Simulation summary

Mo4HfSiN2 in P-6m2 by HSE12s -> conventional cell volume (Z = 1) 107.4 Å³, volume per atom 13.43 Å³
rock-salt CoO in Fm-3m by DFT-r2SCAN -> conventional cell volume (Z = 4) 75.68 Å³
D019 Ti3Ga in P63/mmc, #194 by DFT-r2SCAN -> conventional cell volume 129.4 Å³, number of atoms in the cell 8
monoclinic Cu2Al2Se3S in C2, #5 by r²SCAN+SOC -> conventional cell volume (16 atoms) 331.9 Å³
tetragonal Ti4O5 in I4/m, #87 by r²SCAN+rVV10 -> conventional cell volume (Z = 2) 178.7 Å³, volume per atom 9.930 Å³
FeCoAs4 in P2/m by DFT-r2SCAN -> conventional cell volume 91.86 Å³, number of formula units Z 1
LiMnOF2 in C2/c by PBE+U -> conventional cell volume 452.0 Å³, number of formula units Z 8
trigonal MgScCuP2 in P3m1, #156 by DFT-PBEsol -> conventional cell volume (Z = 1) 85.59 Å³
Ta3RhPt2 in P4/mmm by DFT-r2SCAN -> conventional cell volume 95.70 Å³, number of atoms in the cell 6
hexagonal InZr2SiN5 in P63/mmc, #194 by DFT-r2SCAN -> conventional cell volume (18 atoms) 209.5 Å³, volume per atom 11.64 Å³
La3AlS in Pm-3m by DFT-r2SCAN -> conventional cell volume 165.2 Å³, number of atoms in the cell 5
MgNbIrNi in F-43m by DFT-PBEsol -> conventional cell volume 233.9 Å³, number of formula units Z 4
cubic AlSb in F-43m, #216 by BLYP -> conventional cell volume (Z = 4) 251.9 Å³
tetragonal Tl2Te5 in I4/m, #87 by DFT-PBE -> conventional cell volume (Z = 2) 525.7 Å³
trigonal Se in P3121, #152 by DFT-PBE (remark: doubtful) -> conventional cell volume (3 atoms) 86.90 Å³, volume per atom 28.97 Å³
Nb2InC MAX phase by DFT-PBE -> conventional cell volume 127.7 Å³, number of atoms in the cell 8
monoclinic La2MnFeO6 in P21/c, #14 by r²SCAN+U -> conventional cell volume (Z = 2) 245.2 Å³
Ge2Bi2Te5 in Cm by DFT-r2SCAN -> conventional cell volume (Z = 2) 601.6 Å³
monoclinic Fe3Ga4 in C2/m, #12 by DFT-r2SCAN -> conventional cell volume 575.4 Å³, number of atoms in the cell 42
c-Si by modified Tersoff (force field) -> conventional cell volume (8 atoms) 160.0 Å³
tetragonal LiAgIn2Se4 in I-4, #82 by DFT-PBEsol -> conventional cell volume 424.6 Å³, number of atoms in the cell 16
cubic Ba3CdO4 in Pm-3m, #221 by DFT-PBE -> conventional cell volume 163.2 Å³, number of atoms in the cell 8
orthorhombic LiCuMgSiO4 in C2221, #20 by DFT-HSE06 -> conventional cell volume 356.5 Å³, number of atoms in the cell 32, volume per atom 11.14 Å³
tetragonal Mg30NbVO32 in P4/mmm, #123 by r²SCAN+U -> conventional cell volume (64 atoms) 604.8 Å³, volume per atom 9.450 Å³
tetragonal TiTaC2 in P4/mmm, #123 by PET-OMAD-S (machine-learned potential) -> conventional cell volume (Z = 1) 41.75 Å³
cubic MgTiIrZn in F-43m, #216 by r²SCAN+rVV10 -> conventional cell volume (16 atoms) 239.8 Å³, volume per atom 14.99 Å³
CuAu-ordered CuInS2 by DFT-PBEsol -> conventional cell volume 83.07 Å³, number of atoms in the cell 4
Mg2NiO3 in P-3m1 by DFT-HSE06 -> conventional cell volume (Z = 1) 55.24 Å³
monoclinic BaCuSbSe3 in P21/m, #11 by DFT-HSE06 -> conventional cell volume (Z = 2) 330.2 Å³
cubic InYScAl in F-43m, #216 by rSCAN -> conventional cell volume 366.1 Å³, number of formula units Z 4
CoMn2Te4 in Fd-3m by DFT-r2SCAN -> conventional cell volume (Z = 8) 1450 Å³
orthorhombic LaAlBr6 in Pnna, #52 by DFT-r2SCAN -> conventional cell volume 1359 Å³, number of formula units Z 4